Within rev-vdW-DF2, germanium monoxide (space group Cmce, orthorhombic) is found to have a unit cell volume (Z = 8) of 240.9 Å³.

octalithium plumbate (space group R$\bar{3}$, rhombohedral) was studied in PBE+U, where its unit cell volume (hexagonal axes, 45 atoms) equals 442.5 Å³.

Ca$_2$TaO$_4$ (space group I4/mmm, tetragonal) was studied in DFT-HSE06, where its unit cell volume equals 188.3 Å³ and its number of atoms in the cell equals 14.

HfZr$_2$Pt$_3$In$_3$ (space group Amm2, orthorhombic) was studied in DFT-PBEsol, where its unit cell volume equals 342.5 Å³ and its number of atoms in the cell equals 18.

Na$_3$CaBiSe$_4$ (space group P$\bar{4}$3m, cubic) was studied in DFT-PBE, where its unit cell volume equals 293.7 Å³ and its number of formula units Z equals 1.

ScSbSe$_3$ (space group P2$_1$/m, monoclinic) was studied in DFT (LDA) (remark: doubtful: it relaxed to a cell whose proportions differ from the given one's by over 8%), where its unit cell volume equals 252.7 Å³ and its number of atoms in the cell equals 10.

magnesium niobate (space group P4$_2$/mnm, tetragonal) was studied in DFT-r2SCAN, where its unit cell volume (18 atoms) equals 205.4 Å³.

Within r2SCAN+rVV10, TlBi$_2$Te (space group P4/mmm, tetragonal) is found to have a unit cell volume (4 atoms) of 131.9 Å³.

Within DFT-r2SCAN, Zr$_4$C$_3$ (space group Cmmm, orthorhombic) is found to have a unit cell volume of 209.2 Å³ and a number of formula units Z of 2.

Rb$_3$Bi$_2$InS$_6$ (space group C2/m, monoclinic) was studied in r2SCAN+rVV10, where its unit cell volume (24 atoms) equals 655.2 Å³.

Within DFT-PBEsol, TaPd$_7$ (space group Fm$\bar{3}$m, cubic) is found to have a unit cell volume of 473.6 Å³ and a number of formula units Z of 4.

Within MACE-MPA-0 (machine-learned potential), CrWN2 (space group P63/mmc) is found to have a unit cell volume (8 atoms) of 74.84 Å³.

Within r2SCAN+rVV10, C10H10AgN3O5 (space group No. 2) is found to have a unit cell volume of 564.3 Å³ and a number of formula units Z of 2.

Cu$_2$GaInSe$_4$ (space group I$\bar{4}$, tetragonal) was studied in PET-OMat-S (machine-learned potential), where its unit cell volume (16 atoms) equals 383.4 Å³ and its volume per atom equals 23.96 Å³.

Mo$_2$Ir (space group P$\bar{6}$m2, hexagonal) was studied in DFT-PBEsol, where its unit cell volume equals 89.36 Å³ and its number of formula units Z equals 2.

Cd$_3$Se$_3$O$_{10}$ (space group P2$_1$, monoclinic) was studied in MACE-MPA-0+D3(BJ) (machine-learned potential), where its unit cell volume (32 atoms) equals 465.9 Å³ and its volume per atom equals 14.56 Å³.